Simulation summary

r²SCAN run on Al3 Au2 Ga1 (P-4m2) finished: α_sol (flat surface) = 30 %, localized surface plasmon resonance quality factor −ε1/ε2 at 300 nm = 0.61, reflectance (300 nm) = 58 %, visible light transmittance of a film 10 nm thick = 56 %, polarization contrast in reflectance at 300 nm = 1 points, intermediate principal plasma energy normalized to the largest = 1
r²SCAN run on P1 Ta1 V1 (Pnma) finished: α_sol (flat surface) = 39 %, localized surface plasmon resonance quality factor −ε1/ε2 at 450 nm = 0.00, reflectance (450 nm) = 51 %, polarization contrast in reflectance at 450 nm = 6 points
r²SCAN run on δ-Pd2Al3 (P-3m1) finished: α_sol (flat surface) = 42 %, localized surface plasmon resonance quality factor −ε1/ε2 at 633 nm = 0.13, reflectance (633 nm) = 55 %, visible light transmittance of a film 10 nm thick = 32 %
r²SCAN run on Al5 Ca2 Cu12 (R-3m) finished: α_sol (flat surface) = 26 %, localized surface plasmon resonance quality factor −ε1/ε2 at 800 nm = 1.28, reflectance (800 nm) = 82 %, visible light transmittance of a film 10 nm thick = 33 %, polarization contrast in reflectance at 800 nm = 1 points, intermediate principal plasma energy normalized to the largest = 0.94
r²SCAN run on In4 Sr1 (I4/mmm) finished: α_sol (flat surface) = 36 %, localized surface plasmon resonance quality factor −ε1/ε2 at 350 nm = 1.09, reflectance (350 nm) = 69 %, visible light transmittance of a film 10 nm thick = 14 %, polarization contrast in reflectance at 350 nm = 0 points
r²SCAN run on Ga5 Lu1 Ni1 (P4/mmm) finished: α_sol (flat surface) = 35 %, localized surface plasmon resonance quality factor −ε1/ε2 at 633 nm = 0.00, reflectance (633 nm) = 58 %, visible light transmittance of a film 10 nm thick = 15 %, polarization contrast in reflectance at 633 nm = 6 points, average interband ε2 from 800 to 2500 nm = 29.2
r²SCAN run on Co1 Si2 Y1 (Cmcm) finished: α_sol (flat surface) = 47 %, localized surface plasmon resonance quality factor −ε1/ε2 at 633 nm = 0.00, reflectance (633 nm) = 42 %
r²SCAN run on HfMoSi (P4/nmm) finished: α_sol (flat surface) = 40 %, localized surface plasmon resonance quality factor −ε1/ε2 at 633 nm = 0.03, reflectance (633 nm) = 61 %
r²SCAN run on LiCuAl2 (Cmmm) finished: α_sol (flat surface) = 34 %, localized surface plasmon resonance quality factor −ε1/ε2 at 300 nm = 1.15, reflectance (300 nm) = 67 %, visible light transmittance of a film 10 nm thick = 15 %, polarization contrast in reflectance at 300 nm = 6 points, intermediate principal plasma energy normalized to the largest = 0.97
r²SCAN run on Ca2ZnGa3 (P6/mmm) finished: α_sol (flat surface) = 36 %, localized surface plasmon resonance quality factor −ε1/ε2 at 250 nm = 0.65, reflectance (250 nm) = 47 %, visible light transmittance of a film 10 nm thick = 21 %
r²SCAN+rVV10 run on trigonal barium disilicide finished: α_sol (flat surface) = 58 %, localized surface plasmon resonance quality factor −ε1/ε2 at 633 nm = 0.00, reflectance (633 nm) = 41 %, visible light transmittance of a film 10 nm thick = 34 %, polarization contrast in reflectance at 633 nm = 2 points, intermediate principal plasma energy normalized to the largest = 1
r²SCAN run on Ti3AlC (Pm-3m) finished: α_sol (flat surface) = 50 %, localized surface plasmon resonance quality factor −ε1/ε2 at 450 nm = 0.16, reflectance (450 nm) = 56 %, polarization contrast in reflectance at 450 nm = 0 points
r²SCAN run on Al3 Ca2 Mg1 (R-3m) finished: α_sol (flat surface) = 33 %, localized surface plasmon resonance quality factor −ε1/ε2 at 555 nm = 0.44, reflectance (555 nm) = 58 %, visible light transmittance of a film 10 nm thick = 28 %, polarization contrast in reflectance at 555 nm = 1 points, intermediate principal plasma energy normalized to the largest = 1
r²SCAN+rVV10 run on K1 Se4 Th1 (Cmmm) finished: α_sol (flat surface) = 58 %, localized surface plasmon resonance quality factor −ε1/ε2 at 633 nm = 0.90, reflectance (633 nm) = 43 %
r²SCAN run on AuGa (P213) finished: α_sol (flat surface) = 15 %, localized surface plasmon resonance quality factor −ε1/ε2 at 633 nm = 1.15, reflectance (633 nm) = 81 %, visible light transmittance of a film 10 nm thick = 14 %, polarization contrast in reflectance at 633 nm = 0 points, intermediate principal plasma energy normalized to the largest = 1
r²SCAN run on Lu1 Re2 Si2 (I4/mmm) finished: α_sol (flat surface) = 45 %, localized surface plasmon resonance quality factor −ε1/ε2 at 633 nm = 0.17, reflectance (633 nm) = 55 %, visible light transmittance of a film 10 nm thick = 32 %, polarization contrast in reflectance at 633 nm = 14 points, intermediate principal plasma energy normalized to the largest = 1